Simulation summary

r2SCAN predicts that aluminum chromium rhodium oxide (AlCrRhO6) (P42nm, #102) has an EFG Vzz (Al) of -0.63 ×10²¹ V/m², an aluminum electric field gradient (EFG) asymmetry parameter of 0.57, an absolute value of eQV_zz/h at the aluminum nucleus of 2.24 MHz, a highest pure quadrupole resonance frequency of aluminum of 0.637 MHz, an EFG Vzz (Cr) of 6.06 ×10²¹ V/m² and a chromium electric field gradient (EFG) asymmetry parameter of 0.86.

r2SCAN+rVV10 predicts that sodium lithium hafnium bromide (NaLiHfBr6) (P-31c, #163) has an EFG Vzz (Na) of -0.082 ×10²¹ V/m², a sodium electric field gradient (EFG) asymmetry parameter of 0.00, an absolute value of eQV_zz/h at the sodium nucleus of 0.206 MHz, a highest pure quadrupole resonance frequency of sodium of 0.103 MHz, an EFG Vzz (Li) of 0.00 ×10²¹ V/m² and an EFG Vzz (Hf) of -0.42 ×10²¹ V/m².

r2SCAN predicts that Hf4In2BN (P-3m1, #164) has an EFG Vzz (In) of -25.0 ×10²¹ V/m², an indium electric field gradient (EFG) asymmetry parameter of 0.00, an absolute value of eQV_zz/h at the indium nucleus of 467 MHz, a highest pure quadrupole resonance frequency of indium of 77.8 MHz, an EFG Vzz (B) of 0.29 ×10²¹ V/m² and a boron electric field gradient (EFG) asymmetry parameter of 0.00.

r2SCAN+U gives TlNiSO4 (P21/m) an EFG Vzz (Tl) of -41.5 ×10²¹ V/m², a thallium electric field gradient (EFG) asymmetry parameter of 0.14, an EFG Vzz (Ni) of -5.50 ×10²¹ V/m², a nickel electric field gradient (EFG) asymmetry parameter of 0.42, an absolute value of eQV_zz/h at the nickel nucleus of 21.5 MHz and a highest pure quadrupole resonance frequency of nickel of 11.1 MHz.

r2SCAN predicts that radium palladium oxide (Ra2PdO3) (Immm, #71) has an EFG Vzz (Ra) of -19.7 ×10²¹ V/m² and a radium electric field gradient (EFG) asymmetry parameter of 0.36.

r2SCAN gives thallium indium chromium oxide (TlInCr2O8) (P-3m1, #164) an EFG Vzz (Tl) of -10.3 ×10²¹ V/m², a thallium electric field gradient (EFG) asymmetry parameter of 0.00, an EFG Vzz (In) of -2.72 ×10²¹ V/m², an indium electric field gradient (EFG) asymmetry parameter of 0.00, an absolute value of eQV_zz/h at the indium nucleus of 50.7 MHz and a highest pure quadrupole resonance frequency of indium of 8.46 MHz.

r2SCAN gives LaAu6Al3 (P1) an EFG Vzz (La) of 9.05 ×10²¹ V/m², an absolute value of eQV_zz/h at the lanthanum nucleus of 45.1 MHz and a highest pure quadrupole resonance frequency of lanthanum of 9.64 MHz.

r2SCAN+U predicts that Fe(H2PO4)3 (R-3c, #167) has an EFG Vzz (P) of -2.96 ×10²¹ V/m² and a phosphorus electric field gradient (EFG) asymmetry parameter of 0.61.

r2SCAN gives samarium silver silicide (SmAg2Si2) (I4/mmm, #139) an EFG Vzz (Ag) of -3.80 ×10²¹ V/m², a silver electric field gradient (EFG) asymmetry parameter of 0.00, an EFG Vzz (Si) of 0.71 ×10²¹ V/m² and a silicon electric field gradient (EFG) asymmetry parameter of 0.00.

r2SCAN gives Sr2Pt2Cd intermetallic (Immm, #71) an EFG Vzz (Sr) of -5.76 ×10²¹ V/m², a strontium electric field gradient (EFG) asymmetry parameter of 0.86, an absolute value of eQV_zz/h at the strontium nucleus of 42.5 MHz, a highest pure quadrupole resonance frequency of strontium of 6.63 MHz, an EFG Vzz (Cd) of 17.6 ×10²¹ V/m² and a cadmium electric field gradient (EFG) asymmetry parameter of 0.68.

r2SCAN+rVV10 predicts that BaSrPbCl6 (P-31c) has an EFG Vzz (Ba) of 3.40 ×10²¹ V/m², a barium electric field gradient (EFG) asymmetry parameter of 0.00, an absolute value of eQV_zz/h at the barium nucleus of 19.4 MHz, a highest pure quadrupole resonance frequency of barium of 9.70 MHz, an EFG Vzz (Sr) of 1.71 ×10²¹ V/m² and a strontium electric field gradient (EFG) asymmetry parameter of 0.00.

r2SCAN gives K3Zr(SO4)F5·H2O (P21/c, #14) an EFG Vzz (Zr) of -7.00 ×10²¹ V/m², a zirconium electric field gradient (EFG) asymmetry parameter of 0.96, an absolute value of eQV_zz/h at the zirconium nucleus of 29.8 MHz, a highest pure quadrupole resonance frequency of zirconium of 7.93 MHz, an EFG Vzz (S) of 2.79 ×10²¹ V/m² and a sulfur electric field gradient (EFG) asymmetry parameter of 0.85.